GW (G₀W₀@r²SCAN) gives double perovskite NiMnSc2O6 a theoretical band-gap energy of 2.8 eV.
r²SCAN gives LuCu4Al8 [I4/mmm] an unscreened Drude plasma frequency ħω_p of 4.49 eV, an unscreened plasma energy (minimum over polarisation directions) of 4.42 eV, a lowest-energy plasmon of 16.57 eV, a −Re(ε)/Im(ε) at a wavelength of 633 nm of 0.16, a solar absorptance of an opaque sample of 32 % and a visible light transmission (VLT) through a 10 nm film of 12 %.
r²SCAN gives a neutral C vacancy in Ti3GaC2 [P63/mmc] (C-rich) a defect formation energy of 2.8 eV.
vdW-DF2 predicts that cubic CaTiO3 [Pm-3m] has a ΔHf of -3.4 eV per atom. Measurements on CaTiO3 (Pnma) find a formation enthalpy of -1660.6 kJ/mol (298 K).